First-principles data

Within r²SCAN, Sr2YbPaO6 (strontium ytterbium protactinium oxide) (R-3m) is found to have a calculated Eg of 1.0 eV.
K3Bi2PuSe6 (potassium bismuth plutonium selenide) (C2/m) was studied in HSE, where its calculated Eg equals 2.4 eV.
K3Au2Br (potassium gold bromide) (P4/mmm) was studied in HLE16, where its calculated Eg equals 1.4 eV.
Ge2As2Te5 (P-3m1) was studied in HSE, where its calculated Eg equals 0.5 eV.
Rb2HgCl2F2 (I4/mmm) was studied in HSE, where its calculated Eg equals 3.6 eV.
Within DD-RSH-CAM with spin-orbit coupling, InSb2Se (P-1) is found to have a calculated Eg of 0.9 eV.
LiTl2Cl3 (lithium thallium chloride) (Pnma) was studied in r2SCAN+rVV10, where its calculated Eg equals 3.3 eV.
Na2CaUF8 (sodium calcium uranium fluoride) (I-4m2) was studied in HSE, where its calculated Eg equals 3.5 eV.
Within HSE, CaSnCl6 (calcium tin chloride) (C2/m) is found to have a calculated Eg of 3.8 eV.
Within r²SCAN, Li2NpZr2S6 (lithium neptunium zirconium sulfide) (C2/m) is found to have a calculated Eg of 0.0 eV.
the Ag-Zn compound AgZn5 (Cmmm) (-2.25% [010] uniaxial strain) was studied in HSE, where its calculated Eg equals 0.0 eV.
Within HSE, the Ca-Ag-Ga compound Ca3Ag2Ga (P4/mmm) (+2% biaxial strain parallel to (100), zero out-of-plane strain) is found to have a calculated Eg of 0.0 eV.